* Cu2ZnSnS4 (I-42m): HSE06 + spin-orbit coupling intrinsic a-axis conductivity per unit relaxation time (σ<sub>a</sub>/τ) at T = 600 K 6.5e-05 ×10¹⁸ per Ω m s, intrinsic a-axis conductivity per unit relaxation time (σ<sub>a</sub>/τ) at T = 900 K 0.0053 ×10¹⁸ per Ω m s, intrinsic σ/τ along c at 600 K 6.2e-05 ×10¹⁸ per Ω m s, intrinsic σ/τ along c at 900 K 0.0050 ×10¹⁸ per Ω m s
* Cu<sub>2</sub>GaAlS<sub>4</sub> (I-42m, No. 121): r²SCAN + spin-orbit coupling intrinsic a-axis conductivity per unit relaxation time (σ<sub>a</sub>/τ) at T = 900 K 0.0027 ×10¹⁸ per Ω m s, intrinsic σ/τ along c at 900 K 0.0018 ×10¹⁸ per Ω m s
* CdO (Fm-3m): r²SCAN + spin-orbit coupling (remark: The undoped crystal's own electrons and holes change the coefficient by 10 μV/K or more up to 10¹⁹ per cm³ at 300 K, up to 10²⁰ at 600 K and up to 10²¹ at 900 K, and the second set's often at heavier doping and lower temperature too. Those values, of which some even have their sign reversed, hang on the gap, and on giving electrons and holes the same relaxation time. r2SCAN usually makes a gap too narrow. HSE06 gives these bands a gap of 0.88 eV) electrical conductivity per relaxation time σ/τ of the undoped material at 300 K 0.67 ×10¹⁸ per Ω m s, electrical conductivity per relaxation time σ/τ of the undoped material at 600 K 3.3 ×10¹⁸ per Ω m s, electrical conductivity per relaxation time σ/τ of the undoped material at 900 K 7.1 ×10¹⁸ per Ω m s
* CdZnSe<sub>2</sub> (P3m1, No. 156): r²SCAN + spin-orbit coupling electrical conductivity per relaxation time σ/τ of the undoped material at 600 K 4.5e-05 ×10¹⁸ per Ω m s, electrical conductivity per relaxation time σ/τ of the undoped material at 900 K 0.0036 ×10¹⁸ per Ω m s